HSE06 run on CaZnSbF (P4/nmm) finished: computed direct band gap = 0.98 eV
r2SCAN run on thallium(I) orthovanadate (Imm2) finished: volumetric mass density = 7.68 g/cm³, cohesive energy (E_coh) = 4.46 eV atom⁻¹
PBE run on HfSn3O8 (Cmmm), point defect Bi(Sn) (site 1 of 2), on 1 of 6 sublattice sites (remark: doubtful) finished: net μ_spin per cell = 0.250 μ_B, highest spin magnetic moment among all atomic sites = 0.049 μ_B
PBE run on ordered Ti2Cd0.5Zn0.5 (P4/mmm) finished: magnetic moment = 0.0 μB/atom